Computed values

Zr2Pt9Al (space group P4/mmm) was studied in r2SCAN meta-GGA, where its plasma frequency equals 2.76 eV, its RMS Fermi velocity equals 3.79 ×10⁵ m/s, its ρ0 × λ equals 27.5 ×10⁻¹⁶ Ω m², its minimum plasma energy ħω_p equals 2.47 eV, its ħω_p (max) equals 2.89 eV and its ρ0λ along the best axis equals 25.0 ×10⁻¹⁶ Ω m². Within r2SCAN meta-GGA, Sr2Cu3InGe4 (space group P-4m2) is found to have a plasma frequency of 4.16 eV, an RMS Fermi velocity of 6.95 ×10⁵ m/s, a ρ0 × λ of 21.0 ×10⁻¹⁶ Ω m², a minimum plasma energy ħω_p of 2.67 eV, a ħω_p (max) of 4.73 eV and a ρ0λ along the best axis of 17.0 ×10⁻¹⁶ Ω m². FePtAl2 (space group Fm-3m) was studied in r2SCAN meta-GGA, where its plasma frequency equals 2.66 eV, its RMS Fermi velocity equals 3.44 ×10⁵ m/s and its ρ0 × λ equals 25.6 ×10⁻¹⁶ Ω m². ScCuAu (space group I4mm) was studied in r2SCAN meta-GGA, where its plasma frequency equals 4.60 eV, its RMS Fermi velocity equals 6.36 ×10⁵ m/s, its ρ0 × λ equals 15.5 ×10⁻¹⁶ Ω m², its minimum plasma energy ħω_p equals 4.17 eV, its ħω_p (max) equals 4.80 eV and its ρ0λ along the best axis equals 14.9 ×10⁻¹⁶ Ω m². Within r2SCAN meta-GGA, Pd3BiSe (space group Imma) is found to have a plasma frequency of 4.15 eV, an RMS Fermi velocity of 5.05 ×10⁵ m/s, a ρ0 × λ of 15.6 ×10⁻¹⁶ Ω m², a minimum plasma energy ħω_p of 3.55 eV, a ħω_p (max) of 4.72 eV and a ρ0λ along the best axis of 13.1 ×10⁻¹⁶ Ω m². ZrSi2 (space group Cmmm) was studied in r2SCAN meta-GGA, where its plasma frequency equals 3.70 eV, its RMS Fermi velocity equals 5.63 ×10⁵ m/s, its ρ0 × λ equals 22.1 ×10⁻¹⁶ Ω m², its minimum plasma energy ħω_p equals 2.77 eV, its ħω_p (max) equals 4.27 eV and its ρ0λ along the best axis equals 17.6 ×10⁻¹⁶ Ω m². Within r2SCAN meta-GGA, YMgRh4Ga2 (space group P4/mmm) is found to have a plasma frequency of 3.86 eV, an RMS Fermi velocity of 5.67 ×10⁵ m/s, a ρ0 × λ of 21.0 ×10⁻¹⁶ Ω m², a minimum plasma energy ħω_p of 3.80 eV, a ħω_p (max) of 3.97 eV and a ρ0λ along the best axis of 19.6 ×10⁻¹⁶ Ω m². Ti5NbSn2 (space group I4/mmm) was studied in r2SCAN meta-GGA, where its plasma frequency equals 2.06 eV, its RMS Fermi velocity equals 1.97 ×10⁵ m/s, its ρ0 × λ equals 25.2 ×10⁻¹⁶ Ω m², its minimum plasma energy ħω_p equals 1.99 eV, its ħω_p (max) equals 2.21 eV and its ρ0λ along the best axis equals 21.7 ×10⁻¹⁶ Ω m².